Simulation summary

Compound; Space group; Functional; Result
NbPd9Sb2; P4/mmm, no. 123; r²SCAN; "unit cell volume (12 atoms) 192.0 Å³; volume per atom 16.00 Å³"
Ag2HgSiS3Se; Cm, no. 8; PBEsol+D3; "unit cell volume 345.6 Å³; number of formula units Z 2"
MgHF; I212121, no. 24; PET-MAD-S 1.6 (machine-learned potential); "unit cell volume 257.9 Å³; number of atoms in the cell 12; volume per atom 21.49 Å³"
Sr2HgGe; Fm-3m, no. 225; PBEsol; "unit cell volume 461.6 Å³; number of atoms in the cell 16"
Ti9N10; R-3m, no. 166; r²SCAN; unit cell volume (hexagonal axes, Z = 3) 540.9 Å³
ErBiTe3; R3m, no. 160; r2SCAN+rVV10; "unit cell volume (hexagonal axes, Z = 3) 512.8 Å³; volume per atom 34.19 Å³"
BeGa2S4; Pc, no. 7; r²SCAN; "unit cell volume 271.6 Å³; number of atoms in the cell 14"
In3GaP3As; Amm2; LDA; "unit cell volume 387.2 Å³; number of atoms in the cell 16; volume per atom 24.20 Å³"
Hg3Se2Te; P3m1, no. 156; PET-OMat-S (machine-learned potential); "unit cell volume 197.1 Å³; number of formula units Z 1"
PbNbF6; Fm-3m, no. 225; PET-MAD-S 1.6 (machine-learned potential); unit cell volume (32 atoms) 702.2 Å³
CoPtNi6; P-6m2, no. 187; PET-OMat-S (machine-learned potential); "unit cell volume 92.19 Å³; number of atoms in the cell 8"
SrC6; P63/mmc, no. 194; r²SCAN; "unit cell volume 159.2 Å³; number of atoms in the cell 14"